Computed values

* In4 S1 Se2 Te3 (space group Cm), Br(Te) (site 1 of 3), 1/9 substitution: rVV10 unit-cell parameter a 7.300 Å, unit-cell parameter b 4.143 Å, lattice parameter c 19.75 Å, average nearest-neighbor distance at the 6-coordinate dopant site 3.241 Å, relative change in mean atomic volume -1.116 %